Simulation summary

BiInO3(010) on top of ZnTe(110) | r2SCAN+rVV10 with HSE06 band edges | valence band step from ZnTe to BiInO3: -1.67 eV
CaZn2P2(0001) on top of hexagonal MoTe2(0001) | r2SCAN+rVV10 with HSE06 band edges | valence band step from MoTe2 to CaZn2P2: 0.53 eV | conduction band step from MoTe2 to CaZn2P2: 0.82 eV